DFT results

- F<sub>6</sub>ScW (space group Fm-3m, no. 225): DFT (LDA) unit cell volume 511.9 Å³, number of atoms in the cell 32
- AsPbTe<sub>2</sub>Zr<sub>2</sub> (space group P-4m2, no. 115): vdW-DF3-opt1 unit cell volume 141.9 Å³, number of atoms in the cell 6, volume per atom 23.65 Å³
- Ba<sub>2</sub>Cd<sub>4</sub>GeO<sub>14</sub>Si<sub>3</sub> (space group Pm, no. 6): MACE-MPA-0 (machine-learned potential) unit cell volume 403.5 Å³, number of formula units Z 1
- AgMg<sub>2</sub>Y (space group F-43m, no. 216): PET-OMAD-S (machine-learned potential) unit cell volume (16 atoms) 346.5 Å³
- AgCuPd<sub>2</sub> (space group R-3m, no. 166): DFT-r2SCAN unit cell volume (hexagonal axes) 176.2 Å³, number of atoms in the cell 12
- AuOsSc<sub>2</sub> (space group P4/mmm, no. 123): DFT-r2SCAN unit cell volume (Z = 1) 71.56 Å³
- Ba6Bi3O2 (space group I4/mmm): r2SCAN+rVV10 unit cell volume (Z = 2) 799.5 Å³
- CuPt<sub>2</sub>Zn (space group P4/mmm, no. 123): DFT-r2SCAN unit cell volume 55.20 Å³, number of atoms in the cell 4
- potassium borofluoride (space group P-3m1, no. 164): r2SCAN+rVV10 unit cell volume (Z = 2) 187.9 Å³
- CNb<sub>3</sub>S<sub>2</sub> (space group P-3m1, no. 164): DFT-PBEsol unit cell volume 167.9 Å³, number of atoms in the cell 12
- F<sub>6</sub>LiMnV (space group P4<sub>2</sub>nm, no. 102): DFT-r2SCAN unit cell volume 207.9 Å³, number of formula units Z 2, volume per atom 11.55 Å³
- Al<sub>2</sub>MgRu (space group P4/mmm, no. 123): DFT-r2SCAN unit cell volume (Z = 1) 61.40 Å³, volume per atom 15.35 Å³
- SrBaHf2O6 (space group P4/mmm): DFT (LDA) unit cell volume (10 atoms) 136.8 Å³, volume per atom 13.68 Å³
- Br<sub>2</sub>ClCs<sub>3</sub> (space group Immm, no. 71): MACE-MPA-0 (machine-learned potential) unit cell volume (Z = 2) 569.7 Å³
- MoCoNi3 (space group Cm): DFT-r2SCAN (remark: doubtful) unit cell volume 114.5 Å³, number of atoms in the cell 10
- Na2Sr3(O2)4 (space group C2/m): DFT-HSE06 unit cell volume 358.3 Å³, number of formula units Z 2, volume per atom 13.78 Å³
- Ge<sub>3</sub>Mo<sub>4</sub>SiZr<sub>4</sub> (space group Pm, no. 6): MACE-MPA-0 (machine-learned potential) unit cell volume 209.3 Å³, number of formula units Z 1, volume per atom 17.44 Å³
- HfInIr<sub>2</sub> (space group Fm-3m, no. 225): DFT-PBEsol unit cell volume 268.3 Å³, number of atoms in the cell 16
- GeTiZr (space group I4/mmm, no. 139): DFT-r2SCAN unit cell volume 217.1 Å³, number of atoms in the cell 12
- CaFeMnO<sub>4</sub> (space group P-6, no. 174): r2SCAN+U unit cell volume (21 atoms) 228.7 Å³, volume per atom 10.89 Å³
- CdHgSeTe (space group Pm): DFT-PBEsol unit cell volume 250.8 Å³, number of formula units Z 2
- CrMn<sub>2</sub>Pt (space group P4/mmm, no. 123): DFT-PBEsol (remark: doubtful) unit cell volume (4 atoms) 49.23 Å³
- K2CrCl4 (space group P21/c): r2SCAN+rVV10 unit cell volume (14 atoms) 373.8 Å³
- Al<sub>2</sub>Au<sub>2</sub>MgSr (space group P-3m1, no. 164): HSEsol+SOC unit cell volume (Z = 1) 126.8 Å³
- Ga<sub>2</sub>NP (space group Pmc2<sub>1</sub>, no. 26): PET-OMAD-S+D3(BJ) (machine-learned potential) unit cell volume 119.4 Å³, number of formula units Z 2, volume per atom 14.92 Å³
- F<sub>5</sub>Mn (space group P2<sub>1</sub>, no. 4): r2SCAN+U+rVV10 unit cell volume 293.5 Å³, number of formula units Z 4
- WS3 (space group P4/nmm): DFT-PBE unit cell volume 268.1 Å³, number of atoms in the cell 8, volume per atom 33.51 Å³
- F<sub>6</sub>GaMn (space group R-3, no. 148): DFT-PBEsol unit cell volume (hexagonal axes, 24 atoms) 299.6 Å³, volume per atom 12.48 Å³
- RbLiSO4 (space group Pna21): PBE0 unit cell volume 428.7 Å³, number of formula units Z 4
- Al<sub>2</sub>CuIr (space group P4/mmm, no. 123): DFT-PBEsol unit cell volume 52.59 Å³, number of formula units Z 1, volume per atom 13.15 Å³
- KLaO<sub>4</sub>V (space group P4/nmm, no. 129): DFT-r2SCAN unit cell volume 193.8 Å³, number of atoms in the cell 14, volume per atom 13.84 Å³
- ReMo$_3$S$_7$Se (space group P3m1, No. 156): r2SCAN+D3(BJ) unit cell volume (Z = 1) 218.6 Å³